- YInSnCl₆ (P312): r2SCAN+rVV10 shortest Y–Cl bond length 2.64 Å, shortest Sn–Cl bond length 2.83 Å, shortest In–Cl bond length 3.14 Å
- LaNi₃Ga₂ (P6/mmm): r2SCAN meta-GGA spectral reflectance R(λ) at 450 nm 46 %, spectral reflectance R(λ) at 550 nm 44 %, spectral reflectance R(λ) at 633 nm 55 %, spectral reflectance R(λ) at 650 nm 57 %
- TiV₃C₂As₂ (P3m1): r2SCAN meta-GGA titanium 3d density of states at the Fermi energy per eV per titanium atom 0.32, vanadium 3d density of states at the Fermi energy per eV per vanadium atom 0.62, carbon 2p density of states at the Fermi energy per eV per carbon atom 0.052, arsenic 4s density of states at the Fermi energy per eV per arsenic atom 0.013, arsenic 4p density of states at the Fermi energy per eV per arsenic atom 0.087
- Fe₄GaBi (P6̄2m): r2SCAN meta-GGA area-weighted mean surface energy from the Wulff construction 1.02 J m⁻², percentage of total facet area from the dominant form in the equilibrium morphology 62 %, equilibrium crystal shape (ECS) flatness 1, particle elongation (Gibbs–Wulff construction) 1.55, sphericity of the Wulff shape 0.91, 5 nm particle formation energy 0.262 eV/atom
- ScTeI (P3m1), two-dimensional (2D) nanosheet, number of layers: 4: r2SCAN+D3(BJ) (remark: doubtful) CBM depth below vacuum 3.6 eV
- RaY₂CoO₅ (Immm): r2SCAN+U valence-band separation E_v1 − E_v2 within the VBM spin channel 0.14 eV
- CaB₂C₆ (Fmm2): r2SCAN with the gap of HSE06, with independent particles film extinction coefficient at 248 nm 0.77, film refractive index at 248 nm 1.51
- Y₂Cu₄GaGe₃ (P4̄m2): r2SCAN meta-GGA shear modulus 50.5 GPa, Young's modulus 131 GPa, Poisson's coefficient ν 0.30, density ρ 7.18 g cm⁻³, bulk modulus 109 GPa, Ranganathan–Ostoja-Starzewski anisotropy index 0.61
- In₂ThBr₆ (C2/c), n-type carriers: r2SCAN+SOC S at carrier concentration 1e+18 cm⁻³ and T = 600 K -719 μV K⁻¹, S at carrier concentration 1e+19 cm⁻³ and T = 600 K -521 μV K⁻¹, S at carrier concentration 1e+20 cm⁻³ and T = 600 K -322 μV K⁻¹, S at carrier concentration 1e+21 cm⁻³ and T = 600 K -124 μV K⁻¹
- CdZn₃S₂Se₂ (P4̄m2), nitrogen-on-sulfur substitution, site fraction 1/8: PET-OMAD-S (machine-learned potential) ΔE_sub 2.8 eV
- Sr₃V₀.₅Mn₁.₅O₇ (I4/mmm), random substitutional alloy: r2SCAN+U volume 12 A^3/atom
- Ba4AlGe3 (Pmm2): r2SCAN meta-GGA occupation n_5p per Ba atom 6.0, normalized first moment of the occupied Ba 5p projected density of states about E_F -14.14 eV, occupation n_3p per Al atom 2.6, normalized first moment of the occupied Al 3p projected density of states about E_F -1.93 eV, occupation n_4s per Ge atom 1.6, normalized first moment of the occupied Ge 4s projected density of states about E_F -8.05 eV
- InAsO₄·H₂O (P1̄): r2SCAN meta-GGA wavenumber of the highest-lying longitudinal polar phonon 3435 cm-1
- Cs₄InSbCl₁₂ (P4/mmm): r2SCAN+rVV10 energy spacing of the two uppermost valence bands 0.10 eV
- Rb₂ThCl₄F₂ (C2/m): r2SCAN+rVV10 average Bader volume of Rb 27.6 Å^3, average Bader volume of Th 19.6 Å^3, average Bader volume of Cl 33.1 Å^3, average Bader volume of F 18.2 Å^3
- Ba2PmPaAs4 (P2/m): r2SCAN+rVV10 (remark: 4f levels left out) calculated minimum direct energy gap 0.37 eV
- CoFe₂Se₄ (C2/m): DFT (PBEsol) density of states N(E) averaged over approximately E_F ± 0.2 eV 0.841 states/eV per atom, spin polarisation of the electronic states near the Fermi level -19.93 %, maximum local spin moment 1.111 μB
- ErCo₄B (P6/mmm): r2SCAN meta-GGA mean Bader charge on erbium atoms 1.58 e, mean Bader charge on cobalt atoms -0.27 e, mean Bader charge on boron atoms -0.50 e
- BaCuInS₃ (Cmcm): HSE06 hybrid DFT calculated bandgap 1.5 eV
- BaNi₃Cu₂ (P6/mmm): r2SCAN meta-GGA magnetisation μ_0M 0.081 T, spin polarization at the Fermi level -69 %
- Ba₂Sn₂Bi₂As (C2/m): r2SCAN+rVV10 (remark: elastically unstable) C46 5.6 GPa
- Ba₂PtIn (Cm): r2SCAN+rVV10 spectral reflectance R(λ) at 450 nm 31 %, spectral reflectance R(λ) at 550 nm 47 %, spectral reflectance R(λ) at 633 nm 52 %, spectral reflectance R(λ) at 650 nm 54 %
- IrPd₂NiSi₄ (Pm): r2SCAN+rVV10 calculated bandgap 0.0 eV
- Cs₄CdSb₂Cl₁₂ (R3̄m), holes: r2SCAN+SOC S at carrier concentration 1e+18 cm⁻³ and T = 900 K 724 μV K⁻¹, S at carrier concentration 1e+19 cm⁻³ and T = 900 K 526 μV K⁻¹, S at carrier concentration 1e+20 cm⁻³ and T = 900 K 327 μV K⁻¹, S at carrier concentration 1e+21 cm⁻³ and T = 900 K 126 μV K⁻¹